Crystal & Symmetry & Method & Unit cell volume (hexagonal axes, Z = 3) [Å³] \\
\hline
rhombohedral V$_{4}$W & R$\bar{3}$m, #166 & PBEsol & 202.3 \\